Calculated properties

Compound  Symmetry  Method  Result
Ta1 W1  Cmmm, #65  PET-MAD-S 1.6 (machine-learned potential)  cell volume 67.44 Å³; number of formula units Z 2; volume per atom 16.86 Å³
Mg2 O5 Sc2  Cmcm, #63  r2SCAN  cell volume (Z = 4) 374.4 Å³; volume per atom 10.40 Å³
Ta5Mo  Cmmm  EAM (force field)  cell volume (Z = 2) 210.6 Å³; volume per atom 17.55 Å³
As5 Ga6 P1  C2, #5  PBEsol  cell volume (Z = 2) 532.8 Å³
ordered Mg₀.₅Zn₀.₅Al₂O₄  F4̄3m, #216  SevenNet-0 (machine-learned potential)  cell volume (56 atoms) 545.8 Å³
O6 Sb1 Sc1 Sr2  Fm3̄m, #225  LDA  cell volume (40 atoms) 510.2 Å³; volume per atom 12.76 Å³
Ce1 Pt1 Si2  Cmcm, #63  r2SCAN  cell volume (Z = 4) 304.6 Å³
ordered TiPtCuIn₀.₅Al₀.₅  P4̄m2, #115  BEEF-vdW  cell volume 124.7 Å³; number of atoms in the cell 8; volume per atom 15.58 Å³
K1 Li2 O4 V1  I4̄2m, #121  HSE06  cell volume 201.0 Å³; number of atoms in the cell 16; volume per atom 12.56 Å³
SnHfSSe3  P3m1  PET-MAD-S 1.6+D3(BJ) (machine-learned potential)  cell volume (6 atoms) 150.1 Å³
Cs1 Lu2 Se4 Tl1  P2/m, #10  HSEsol  cell volume (8 atoms) 232.9 Å³
F3 Pu1  P6₃/mmc, #194  r2SCAN  cell volume (8 atoms) 104.5 Å³; volume per atom 13.06 Å³
Ba1 Ca1 Hf1 O6 Zr1  I4̄, #82  PBEsol  cell volume 273.1 Å³; number of formula units Z 2
Cr1 P4  C2/c, #15  r2SCAN+rVV10  cell volume 307.2 Å³; number of formula units Z 4; volume per atom 15.36 Å³
Cd1 Mg1 S2  I4̄2d, #122  vdW-DF  cell volume 413.6 Å³; number of formula units Z 4
C5 Ge1 Sn6  P3m1, #156  PBEsol  cell volume 215.0 Å³; number of formula units Z 1